Computed values

Formula, Space group, System, Method, Remark, Result
MgBH5, C2/c, -, PBEsol, -, hole eff. mass (directional harmonic avg.) 1.321 m0
AlInO2Cl2, Pmm2, -, r2SCAN+D3(BJ), -, hole eff. mass (directional harmonic avg.) 1.554 m0
Zr3Pt4As4, I-42m, on the lattice of Zr3Pt4Sb4, HSE06, doubtful, hole eff. mass (directional harmonic avg.) 0.281 m0
wurtzite-derived Mg2PN3, -, -, r2SCAN, -, hole eff. mass (directional harmonic avg.) 1.160 m0
CuCdAlS3, Cm, -, WC, doubtful, hole eff. mass (directional harmonic avg.) 0.994 m0
Sb4O2S2TeSe, Cm, -, r2SCAN+D3(BJ)-ATM, doubtful, hole eff. mass (directional harmonic avg.) 0.524 m0
Tl2MnCl5Br, I4mm, -, PBEsol, -, hole eff. mass (directional harmonic avg.) 0.897 m0; G_H 9.03 GPa; E_VRH 23.57 GPa; elastic tensor component C11 34.41 GPa; elastic tensor component C12 10.54 GPa; elastic tensor component C13 15.64 GPa
In4Al4PNAs6, I-42m, -, TM, -, hole eff. mass (directional harmonic avg.) 0.159 m0
Li2TiI6, P-31m, -, r2SCAN+D3(BJ), -, hole eff. mass (directional harmonic avg.) 0.639 m0
SnPt2S3Se3, P3m1, -, v2-sregTM, -, hole eff. mass (directional harmonic avg.) 1.251 m0
CuGaSeTe, Cc, -, TASK, -, hole eff. mass (directional harmonic avg.) 0.260 m0
NaFeF6, R-3, -, vdW-DF-cx, -, hole eff. mass (directional harmonic avg.) 4.227 m0; largest local spin magnetic moment μ_spin 2.281 μB
K2SrCdCl6, Fm-3m, -, r2SCAN, doubtful, hole eff. mass (directional harmonic avg.) 1.905 m0
Pb4SSe2Te, R3m, -, optB86b-vdW, doubtful, hole eff. mass (directional harmonic avg.) 0.128 m0
layered perovskite strontium pyroniobate, Cmc2_1, -, r2SCAN, doubtful, hole eff. mass (directional harmonic avg.) 1.986 m0
NaCd2ScSe3S, Cm, -, r2SCAN, -, hole eff. mass (directional harmonic avg.) 0.966 m0
CsRbK2OI2, I4mm, -, r2SCAN, doubtful, hole eff. mass (directional harmonic avg.) 2.058 m0
LiMnBr4, I-4, -, HSE06, doubtful, hole eff. mass (directional harmonic avg.) 2.184 m0
YAgS2, P-3m1, -, WC, -, hole eff. mass (directional harmonic avg.) 0.404 m0
SrFe2O6, P-31m, -, PBEsol+U+SOC, not the ground state; doubtful, hole eff. mass (directional harmonic avg.) 2.118 m0
SnPb3S8, R-3, -, LDA, doubtful: the gap is so narrow that the bands may be inverted, hole eff. mass (directional harmonic avg.) 0.177 m0
Cd2Zn2SeTe3, R3m, -, r2SCAN, -, hole eff. mass (directional harmonic avg.) 0.273 m0
mercury(II) tungstate (HgWO4), I4_1/a, -, PBEsol, -, hole eff. mass (directional harmonic avg.) 2.069 m0
RbSc2TlSe4, P-6m2, on the lattice of RbY2TlSe4, rMS-RPBEl, -, hole eff. mass (directional harmonic avg.) 0.757 m0
La2Ni2O5, P4_2/m, -, PBEsol, doubtful, hole eff. mass (directional harmonic avg.) 6.416 m0
ScGaY2N4, Cmmm, -, r2SCAN, -, hole eff. mass (directional harmonic avg.) 0.365 m0
calomel (dimercury dichloride), -, -, rev-vdW-DF2, -, hole eff. mass (directional harmonic avg.) 1.198 m0
Ni2ZrSnO6, R3, spins ferromagnetic, HSE06, doubtful, hole eff. mass (directional harmonic avg.) 1.770 m0
B5P3AsSb, R3m, -, TASK, -, hole eff. mass (directional harmonic avg.) 0.284 m0
ilmenite-type magnesium metagermanate, R-3, -1.5% uniaxial strain along [1-100], AM05, doubtful, hole eff. mass (directional harmonic avg.) 1.621 m0
Cu2HfS3, C2/m, -, LDA, doubtful, hole eff. mass (directional harmonic avg.) 1.033 m0
CsRbNaAs, P63mc, at 4 GPa, PBEsol, doubtful: two programs disagree under PBEsol, hole eff. mass (directional harmonic avg.) 3.229 m0